We ran r²SCAN+rVV10 on Bi₂TeBr [R-3m, no. 166] and found that its cell volume V (hexagonal axes) is 859.0 Å³, its number of formula units Z is 6 and its volume per atom is 35.79 Å³.

When HgAg₂I₄ [I-42m, no. 121] is calculated with PET-MAD-S 1.6 (machine-learned potential), the cell volume V is 535.2 Å³ and the number of atoms in the cell is 14.

When Cs₂LiCmI₆ [Fm-3m, no. 225] is calculated with r²SCAN+rVV10, the cell volume V is 1706 Å³ and the number of atoms in the cell is 40.

We ran r²SCAN on La₂CoCuGa [P2₁/m, no. 11] and found that its cell volume V is 229.5 Å³ and its number of atoms in the cell is 10.

When BaSrZrRuO₆ [Pmmm, no. 47] is calculated with MACE-MPA-0 (machine-learned potential), the cell volume V (10 atoms) is 141.0 Å³.

We ran DFT-LDA on YScS₃ [Cmcm, no. 63] and found that its cell volume V is 387.1 Å³, its number of atoms in the cell is 20 and its volume per atom is 19.36 Å³.

When Cd₂HgSSe₂ [P3m1, no. 156] is calculated with SevenNet-0 (machine-learned potential), the cell volume V is 173.8 Å³, the number of formula units Z is 1 and the volume per atom is 28.97 Å³.

We ran EAM (force field) on CuAl2-type Ta2Ni [I4/mcm] and found that its cell volume V (12 atoms) is 185.2 Å³.

We ran rigid-ion Morse (force field) on Zr₂TiGeO₈ [Cm, no. 8] and found that its cell volume V is 321.4 Å³ and its number of atoms in the cell is 24.

When SnSiO4 [C2221] is calculated with GGA-PBEsol, the cell volume V is 390.0 Å³ and the number of atoms in the cell is 24.

When Sc3RhGa5 [Amm2] is calculated with r²SCAN, the cell volume V is 313.2 Å³ and the number of formula units Z is 2.

When SiC [Amm2] is calculated with r²SCAN+rVV10, the cell volume V is 171.0 Å³ and the number of atoms in the cell is 12.

When LuRhAs [P-62m, no. 189] is calculated with r²SCAN, the cell volume V is 157.2 Å³ and the number of formula units Z is 3.

When GdFeO3-type bismuth manganite is calculated with r²SCAN+rVV10, the cell volume V is 235.0 Å³, the number of atoms in the cell is 20 and the volume per atom is 11.75 Å³.

When Ga₅AlN₆ [P3m1, no. 156] is calculated with GFN1-xTB (tight binding), the cell volume V is 154.3 Å³ and the number of atoms in the cell is 12.

We ran r²SCAN on ordered In₀.₄Al₀.₂Ga₀.₄As₀.₈Sb₀.₂ [Cm, no. 8] and found that its cell volume V is 523.8 Å³, its number of atoms in the cell is 20 and its volume per atom is 26.19 Å³.

When SrCa2PdAl3Ge2 [Amm2] is calculated with r²SCAN, the cell volume V (Z = 2) is 383.3 Å³.

We ran GGA-PBEsol on Cd2Zn3O5 [Imm2] and found that its cell volume V is 266.2 Å³ and its number of formula units Z is 2.

We ran r²SCAN on Cr₆FeCoB₄ [Amm2, no. 38] and found that its cell volume V (Z = 2) is 214.8 Å³ and its volume per atom is 8.952 Å³.

When CsSnBiBr6 [P312] is calculated with r²SCAN, the cell volume V is 398.7 Å³ and the number of formula units Z is 1.

When Li₃SiC₂ [Imm2, no. 44] is calculated with GGA-PBE, the cell volume V is 365.1 Å³ and the number of atoms in the cell is 24.

When Ga₅As₄P [C222₁, no. 20] is calculated with r²SCAN+rVV10, the cell volume V is 879.2 Å³ and the number of formula units Z is 4.

When Pt2AuAl [P4/mmm] is calculated with MACE-MPA-0 (machine-learned potential), the cell volume V (Z = 1) is 62.49 Å³.

When Rh₆AgAuZn₄ [I4/mmm, no. 139] is calculated with PET-OMat-S (machine-learned potential), the cell volume V is 349.7 Å³, the number of formula units Z is 2 and the volume per atom is 14.57 Å³.

We ran WC on Au₂O₃Cl [R-3m, no. 166] and found that its cell volume V (hexagonal axes) is 578.2 Å³ and its number of formula units Z is 6.

We ran HSE on BaGa₂GeS₆ (BGGS) [P1, no. 1] and found that its cell volume V is 478.4 Å³ and its number of atoms in the cell is 20.

When In₂Al₆AsPSb₆ [Cm, no. 8] is calculated with r²SCAN, the cell volume V is 919.8 Å³ and the number of formula units Z is 2.

When BaPtO₃ (barium platinate) [Pm-3m, no. 221] is calculated with vdW-DF3-opt2, the cell volume V (Z = 1) is 68.00 Å³.

We ran r²SCAN on Ta₅Sn [Cmmm, no. 65] and found that its cell volume V is 221.3 Å³ and its number of atoms in the cell is 12.

We ran r²SCAN+rVV10 on MgSn₂F₆ [P3m1, no. 156] and found that its cell volume V is 131.9 Å³ and its number of formula units Z is 1.

When GaB2NAs2 [P3m1] is calculated with GGA-PBEsol, the cell volume V (Z = 1) is 78.41 Å³.

When LiPb₂CuO₄ [I4mm, no. 107] is calculated with r²SCAN, the cell volume V is 254.9 Å³ and the number of formula units Z is 2.